r²SCAN+rVV10 run on chalcopyrite CdSnSb2, for T = 300 K finished: median MFP of heat-carrying phonons = 180 nm, median phonon group velocity (heat-carrying modes) = 1.8 km s⁻¹, thermal-conductivity-weighted median phonon lifetime = 92 ps
r²SCAN+U run on NiPtO4 [Cmmm] finished: elastic constant C11 = 447 GPa, elastic constant C12 = 43.0 GPa, elastic constant C13 = 102 GPa, elastic constant C22 = 255 GPa, elastic constant C23 = 142 GPa, elastic constant C33 = 437 GPa